Calculations on CdSn2Se3 in I4/mmm with r2SCAN yield an electronic density of states near the Fermi level (within about 0.2 eV) of 0.060 states/eV per atom.
With HSE06, we obtain for orthorhombic KMgGaF6 in Imma a calculated bandgap of 7.91 eV.
Calculations on monoclinic NaBrF6 in C2/m with r2SCAN+rVV10 yield an exfoliation energy normalised by in-plane area of 13.1 meV Å⁻², an E_exfoliation of 44 meV per atom, an ionization potential of the 2D sheet of 9.06 eV and a depth of the monolayer conduction band minimum below the vacuum level of 4.73 eV.
Calculations on monoclinic BaSc(BO3)2 in C2/c with HSE06 yield a calculated bandgap of 0.62 eV.